DFT results

Within r²SCAN, CrPt4Ga2 (Ibam) is found to have an energy change from FM to the most stable non-FM ordering of -178 meV per magnetic atom.